DFT results

EuTa6O16 (space group Amm2) by DFT-r2SCAN => formation energy -3.16 eV/atom
KMnCl3 (space group P4/mbm) by r2SCAN+U => V/N 25.0 Å³/atom
VRuCo2 (space group P4/mmm) by HSE12s => elastic stiffness coefficient c13 196.6 GPa, elastic stiffness coefficient c33 421.2 GPa, elastic stiffness coefficient c44 197.8 GPa, Poisson's ratio from the Hill-averaged bulk and shear moduli 0.269, longitudinal sound velocity vl (polycrystalline) 7.034 km s⁻¹, vt (polycrystal) 3.954 km s⁻¹
La2O2Se (space group I4/mmm) by DFT-r2SCAN => modulus of rigidity (G) 27.9 GPa, Young's modulus 74.6 GPa, transverse contraction ratio 0.33, ρ_calc 6.24 g/cm3, bulk modulus 74.1 GPa, universal anisotropy 4.8
YAg2In (space group P6_3/mmc) by DFT-r2SCAN => absorptive part of the interband relative permittivity at 0.5 eV 76, absorptive part of the interband relative permittivity at 0.75 eV 31, absorptive part of the interband relative permittivity at 1 eV 20, absorptive part of the interband relative permittivity at 1.25 eV 16, absorptive part of the interband relative permittivity at 1.5 eV 9.8, absorptive part of the interband relative permittivity at 2 eV 14
BiMn2Se4 (space group Cmcm) by DFT-r2SCAN => N(EF) including spin-orbit coupling 0.30 per eV per atom
Sc4GaC2Sb (space group P-6m2) by DFT-HSE06 => density of states within about 0.2 eV of the Fermi energy 0.186 states/eV per atom
C13H15NO4Zn (space group P-1) by r2SCAN+rVV10 => V/N 8.8 Å³/atom
Ca3Fe2Si4O14 (space group C2/c) by DFT-HSE06 => magnitude of the largest Fe magnetic moment within atomic spheres 3.93 μB
CaNp4O12 (space group C2/m) by r2SCAN shifted to the HSE06 gap => calculated excess of the optical onset over the energy gap 0.05 eV, absorption threshold for vertical transitions at α = 10 μm⁻¹ 3.11 eV, coefficient of direct absorption for 589 nm light 0.00 per μm, ideal solar cell efficiency η (thickness L = 0.5 μm, direct absorption) 11.1 %
(001)-oriented Sb8Se3S9 surface (space group P-1), terminated by Se over S, 2 Sb, 2 S and 2 S, from the bulk band edges by DFT-HSE06 => valence band maximum below the vacuum level 5.70 eV
Mg2AgF5 (space group Cmcm), under biaxial strain of -1% in the (001) plane by DFT-r2SCAN => strain energy 1.056 meV/atom, average in-plane stress (tensile positive) -1.382 GPa
Pt2AsN3 (space group P2_1) by DFT-r2SCAN (remark: doubtful: the gap is so narrow that the bands may be crossed or inverted) => calculated bandgap 0.12 eV
C14H20MnN2O10 (space group P-1) by r2SCAN+rVV10 => ΔE_hull 147 meV/atom, energy of cohesion 4.77 eV/atom, ρ_calc 1.75 g/cm3
Ag2Al2Se3S (space group C2) by DFT-r2SCAN => bulk elastic modulus 57 GPa
aluminum orthoniobate (space group P2/c) by HSE06+BSE => Eb^exc of the direct-exciton ground state 0.863 eV, energy of the first bright exciton 4.083 eV, refractive index at λ = 589 nm from the Bethe–Salpeter equation 2.239
Ca3Au4 (space group R-3) by DFT-r2SCAN => formation energy -0.82 eV/atom
TiNb2Zn (space group P4/mmm) by DFT-r2SCAN => DOS(EF) 0.84 per eV per atom
Co2PtCu2 (space group P4/mmm) by r2SCAN+DMFT at 600 K with a fixed double counting => magnetic-ion share of the DMFT DOS at the gap edge where that share is smaller (0 if gapless or if a wide band sets the gap) 0.00 %
YAgAl (space group P-6m2) by HSEsol+SOC => density of states within about 0.4 eV of the Fermi energy 0.437 states/eV per atom
Y6IrSb2 (space group P-62m) by r2SCAN+rVV10 => magnetic moment at the Ir site 0.11 μB
Mg2AsN3 (space group Cmc2_1), Li dopant on a Mg site (Li_Mg) by r2SCAN with HSE06 band edges (remark: further charges may be stable) => no-phonon line energy for electron trapping by the defect in charge state 0 3.07 eV, relaxation energy E_rel (electron capture, initial charge 0) 0.80 eV, mean energy of the phonons coupled to electron capture by a center of charge 0 63 meV, lower bound on the Huang–Rhys factor S for electron capture in charge state 0 12.7, classical CC-diagram barrier to nonradiative electron trapping by a defect of charge 0 1.60 eV, luminescence band maximum for radiative capture of an electron by the defect with charge 0 2.27 eV
InGaAl4N2P4 (space group Cm) by r2SCAN-L => hole eff. mass (directional harmonic avg.) 0.577 m0, alloy formation enthalpy from the Imm2 parent compounds InAl2NP2 and GaAl2NP2 1.160 meV/atom
Nb4Mo3Ni (space group Pmmm) by DFT-r2SCAN (remark: without LO-TO splitting) => highest optical phonon frequency at Γ 255 cm⁻¹
CsCuAlF6 (space group C2), using the CsAgAlF6 cell parameters by DFT-HSE06 => lowest q = 0 optical phonon frequency ν_opt (minus sign if imaginary) 47.78 cm⁻¹
CsRbIn2Cl4 (space group P2/m) by r2SCAN+rVV10 => calculated bandgap 2.68 eV
Mg2Al2Se5 (space group P-3m1), [1-100], [0001] shear strain component = +4.5% by HSE06+D3 => mean NN distance 2.449 Å, smallest first-neighbour distance of aluminum 2.280 Å, first-shell Al bond distance (max.) 2.464 Å
nickel antimonide sulfide (space group Pmn2_1), Sb-121 Mossbauer data by DFT-r2SCAN => Sb Mössbauer shift δ (w.r.t. InSb) -2.26 mm/s, Sb quadrupole coupling constant -12.70 mm/s, EFG Vzz (Sb) 29.0 ×10²¹ V/m², ηQ(Sb) 0.19
SrIrPdGa2 (space group P4/nmm) by DFT-r2SCAN => stiffness coefficient c11 138 GPa, stiffness coefficient c12 74.4 GPa, stiffness coefficient c13 102 GPa, stiffness coefficient c33 141 GPa, stiffness coefficient c44 35.5 GPa, stiffness coefficient c66 7.8 GPa
Pt2CuIn (space group P4/mmm), positive charge carriers (holes) by r2SCAN with spin–orbit coupling (remark: The undoped crystal's own electrons and holes change the coefficient by 10 μV/K or more up to 10²¹ per cm³ at 300 K, up to 10²¹ at 600 K and up to 10²¹ at 900 K, and the second set's often at heavier doping and lower temperature too. Those values hang on the overlap, and on giving electrons and holes the same relaxation time) => S (900 K, doping 1e+18 cm⁻³) 1 μV K⁻¹, S (900 K, doping 1e+19 cm⁻³) 1 μV K⁻¹, S (900 K, doping 1e+20 cm⁻³) 1 μV K⁻¹, S (900 K, doping 1e+21 cm⁻³) 2 μV K⁻¹
Lu2Ge2O7 (space group C2/m), (110) surface, 5.4 Å film by r2SCAN+D3(BJ) => valence band maximum below the vacuum level 7.07 eV
Pa2NiC2 (space group I4/mmm) by DFT-r2SCAN => DOS(EF) 0.46 per eV per atom